Within PBEsol+DMFT, Co4NiAl3 (P4mm) (+1.12% shear strain between [001] and [100]) is found to have an electronic heat capacity coefficient of 158.48 mJ/(mol K²).
Al2Co3Nb (P4/mmm, No. 123) was studied in PBEsol+DMFT, where its electronic heat capacity coefficient equals 9.192 mJ/(mol K²).
Within PBEsol+DMFT, the Fe2RuZr3 (101) surface (P4/mmm, No. 123) (thickness t = 9.0 Å) is found to have an electronic heat capacity coefficient of 22.800 mJ/(mol K²).
Within PBEsol+DMFT, NiO2 (I41/amd) is found to have an electronic heat capacity coefficient of 1.212 mJ/(mol K²).